Computed values

Within DFT-r2SCAN, CaFe2O4-type magnesium aluminate is found to have a net moment per formula unit of 0.00 μB.
Within r²SCAN+rVV10, CuSe2O5 in C2/c is found to have a magnetic moment per formula unit of 0.00 μB.
Within DFT-HSE06, Cu2GeTeS2 in Imm2 is found to have a magnetic moment of 0.00 μB/formula unit.
UAsS in I4/mmm was studied in DFT (LDA), where its net magnetic moment equals 1.93 μB/formula unit.